Crystal; Space group; Functional; Remark; Result
Al1 Cu1 Te2; P3m1; LDA; -; "unit-cell volume 104.5 Å³; number of atoms in the cell 4"
MgCdCl4; C2/m; PBE+D3(BJ); -; "unit-cell volume 282.8 Å³; number of atoms in the cell 12"
Mg1 Po1; F-43m; r2SCAN+rVV10; -; "unit-cell volume 290.9 Å³; number of atoms in the cell 8"
ScAl2BiO6; R3; MACE-MPA-0 (machine-learned potential); -; "unit-cell volume (hexagonal axes) 324.1 Å³; number of formula units Z 3"
TlVF6; R-3m; HSE06; -; unit-cell volume (hexagonal axes, 24 atoms) 406.4 Å³
La2SnBi; Cmcm; r2SCAN+rVV10; -; "unit-cell volume 548.3 Å³; number of atoms in the cell 16"
Nb1 Se4 W1; P-3m1; GFN1-xTB (tight binding); -; unit-cell volume (Z = 2) 219.7 Å³
B1 Dy1 P1 Ru2; Cmcm; HISS; -; "unit-cell volume 291.9 Å³; number of atoms in the cell 20; volume per atom 14.60 Å³"
Co1 Ni1 Si2 Ti2; R3m; SevenNet-0 (machine-learned potential); doubtful: it relaxed to a cell whose proportions differ from the given one's by over 8%; "unit-cell volume (hexagonal axes, 18 atoms) 263.4 Å³; volume per atom 14.64 Å³"
Ge8 S1 Se3 Te4; C2/m; PET-MAD-S 1.6 (machine-learned potential); -; "unit-cell volume 774.9 Å³; number of atoms in the cell 32"
Y5ScCu4; P4/mmm; r2SCAN; -; "unit-cell volume (10 atoms) 224.7 Å³; volume per atom 22.47 Å³"
Cd2SeTe; P3m1; r2SCAN; -; "unit-cell volume 383.7 Å³; number of formula units Z 3; volume per atom 31.98 Å³"
Al2 Co1 Cu1 Ru2; P2/m; SevenNet-l3i5 (machine-learned potential); -; unit-cell volume (Z = 1) 77.14 Å³
Co4 Cu5 Ni1; P2/m; PET-OMat-S (machine-learned potential); -; "unit-cell volume (Z = 1) 113.6 Å³; volume per atom 11.36 Å³"
Tl2CdAs2Te5; R3m; r2SCANh; -; "unit-cell volume (hexagonal axes) 915.9 Å³; number of formula units Z 3"
Ca1 Hf1 O6 Sn1 Sr1; Pmmm; r2SCAN; -; "unit-cell volume 134.7 Å³; number of atoms in the cell 10"